Calculated properties

r²SCAN run on ordered LiGa0.25Al0.75O2 (P1) finished: density = 3.11 g/cm³, energy above competing phases = 6 meV/atom, cohesive energy = 5.44 eV/atom
r²SCAN run on B2 NiGa (Pm-3m), (111) surface, ending in half a plane of Ni over Ga finished: surface energy = 1.42 J/m²
r²SCAN with spin–orbit coupling run on Ba3Cd2Sb4 (C2/m) (remark: The undoped crystal's own electrons and holes change the coefficient by 10 μV/K or more up to 10²⁰ per cm³ at 300 K, up to 10²⁰ at 600 K and up to 10²¹ at 900 K, and the second set's often at heavier doping and lower temperature too. Those values, of which some even have their sign reversed, hang on the overlap, and on giving electrons and holes the same relaxation time. r2SCAN can close a real gap. HSE06 gives these bands no gap) finished: undoped conductivity over relaxation time (best conducting, 300 K) = 25 ×10¹⁸ per Ω m s, undoped conductivity over relaxation time (best conducting, 600 K) = 33 ×10¹⁸ per Ω m s, undoped conductivity over relaxation time (best conducting, 900 K) = 40 ×10¹⁸ per Ω m s, undoped conductivity over relaxation time (second, 300 K) = 24 ×10¹⁸ per Ω m s, undoped conductivity over relaxation time (second, 600 K) = 28 ×10¹⁸ per Ω m s, undoped conductivity over relaxation time (second, 900 K) = 31 ×10¹⁸ per Ω m s
r²SCAN+rVV10 shifted to the HSE06 gap run on AgPdCl3 (C2/m) finished: calculated onset above band gap = 0.20 eV, onset of direct absorption at 10 per μm = 2.65 eV, direct absorption at 589 nm = 0.22 per μm, efficiency of an ideal solar cell 0.5 μm thick by direct absorption = 17.7 %
r²SCAN run on La12SnGe4S28 (P1) finished: energy of formation = -1.87 eV per atom
r²SCAN run on W2Fe3Si (P63/mmc) finished: magnetisation = 1.13 T, spin polarisation at Fermi level = 11 %
r²SCAN run on ordered Hf1.5Zr2.5N (Ibam) finished: unscreened plasma energy of free electrons = 3.25 eV, least unscreened plasma energy over polarisations = 2.36 eV, lowest plasmon = 16.60 eV, plasmonic quality −ε1/ε2 at 633 nm = 0.25, sunlight absorbed by an opaque piece = 40 %, daylight through a 10 nm film = 30 %
GW (G0W0 from r²SCAN) run on PtSi3P2 (P1) finished: calculated least direct gap = 1.72 eV, quasiparticle weight at valence top = 0.78, quasiparticle weight at conduction bottom = 0.78, calculated least direct gap with spin-orbit coupling = 1.66 eV
r²SCAN+rVV10 run on RbAuS (Cmcm) (remark: without LO-TO splitting) finished: top optical phonon = 329 cm⁻¹
r²SCAN run on La2MnVS6 (P21/c) finished: elastic constant (C46) = -3.4 GPa
r²SCAN run on Zr2NbAl2 (P4/mbm) finished: volume = 19.6 Å³ per atom
r²SCAN run on Sr2AgIn4Al3 (P-4m2) finished: mean Bader basin volume (Sr) = 21.0 Å³, mean Bader basin volume (Ag) = 25.2 Å³, mean Bader basin volume (In) = 31.1 Å³, mean Bader basin volume (Al) = 20.1 Å³
r²SCAN run on Sr3ZnAl4O10 (Pca21) finished: electrons per atom (filled shells, Zn 3d) = 9.9, band centre from the valence band top (filled shells, Zn 3d) = -3.94 eV, electrons per atom (filled shells, Al 3p) = 0.7, band centre from the valence band top (filled shells, Al 3p) = -2.97 eV, electrons per atom (filled shells, O 2p) = 5.3, band centre from the valence band top (filled shells, O 2p) = -1.89 eV
r²SCAN run on Sc2RuGe (P4/mmm) finished: electrons per atom (filled shells, Ge 4p) = 3.1, band centre from the Fermi level (filled shells, Ge 4p) = -3.08 eV
r²SCAN run on Pu2Au3Al4Si2 (Cmmm) finished: field gradient Vzz (Si) = 2.77 ×10²¹ V/m²
MACE-MPA-0 (machine-learned potential) run on TiCoPtGa (I-4m2), at 8 GPa (remark: without LO-TO splitting) finished: top optical phonon = 258 cm⁻¹
r²SCAN run on V5Fe3 (P4/mmm) finished: interband ε2 (3 eV) = 23, interband ε2 (5 eV) = 9.9
r²SCAN run on Ta2WRu (Fm-3m) finished: density = 16.56 g/cm³, energy above competing phases = -17 meV/atom, cohesive energy = 7.87 eV/atom, states at Fermi level = 0.25 per eV per atom
r²SCAN run on AlGaN2 (000-1)–HfB2 interface finished: interface energy = 0.11 J/m²
an optimally tuned hybrid (PBE-based) run on Tl6W2TeO18 (P321) finished: tuned share of exact exchange at short range = 17.4 %, spread of the Wannier function that it's tuned on = 1.14 Å²
r²SCAN run on crystalline Ti3W on amorphous HfO2 with 7 O/nm² between them (remark: a learned potential made the glass; this method failed its lab check) finished: effective work function = 3.862 eV
r²SCAN+rVV10 run on YSe (100) on NiO (100) finished: shortest distance across = 2.17 Å, interface dipole = -1.27 eV
r²SCAN+SOC run on Na2TiWN4 (I-4) finished: calculated band gap = 2.78 eV
r²SCAN run on Cu2HgSiTe2S2 (C2) finished: elastic constant (C11) = 99.9 GPa, elastic constant (C12) = 52.6 GPa, elastic constant (C13) = 40.6 GPa, elastic constant (C22) = 87.4 GPa, elastic constant (C23) = 52.7 GPa, elastic constant (C33) = 92.5 GPa
r²SCAN+rVV10 shifted to the HSE06 gap run on KUH2Cl8 (P-1) finished: refractive index at 589 nm (at 38° from c) = 1.66, refractive index at 589 nm (at 27° from a) = 1.70, refractive index at 589 nm (at 12° from b) = 1.73
PET-MAD-S 1.6+D3(BJ) (machine-learned potential) run on BaLaS2F (P4/nmm) (remark: without LO-TO splitting) finished: top optical phonon = 374 cm⁻¹
r²SCAN run on La2PN4 (Pnma) finished: log moment slope with log volume = 0.52, hydrostatic bulk modulus = 111 GPa
BLYP run on KBaB5O9 (P21/c) finished: energy of formation = -2.67 eV per atom
r²SCAN+rVV10 and PBEsol+U run on Ag2MnGeSe4 (Pmn21) finished: elastic constant (C11) = 67.0 GPa, elastic constant (C12) = 40.8 GPa, elastic constant (C13) = 33.8 GPa, elastic constant (C22) = 71.1 GPa, elastic constant (C23) = 45.3 GPa, elastic constant (C33) = 82.7 GPa
r²SCAN+rVV10 run on BaPdTe (P-6m2) finished: energy above hull = 50 meV/atom, cohesive energy = 4.42 eV/atom, density = 7.12 g/cm³, formation energy with spin-orbit coupling = -1.350 eV/atom
r²SCAN+rVV10 run on Na2LiBiCl6 (R3) finished: energy of formation = -1.76 eV per atom
r²SCAN+U shifted to the HSE06 gap run on Mg6FeO8 (Fm-3m) finished: refractive index at long wavelengths = 1.87, electronic permittivity = 3.51, refractive index at 589 nm = 1.92, Abbe number = 22, onset of direct absorption at 1 per μm = 4.13 eV, calculated onset above band gap = 0.74 eV